In3GaAlP5 [Cm] by revPBE+D3(BJ) (remark: doubtful: it includes the strain energy of another functional's geometry) → ΔH_f -0.28 eV per atom
ordered K0.5Na1.5P3 [Fmm2, #42] by HSE → calculated minimum direct band gap 1.05 eV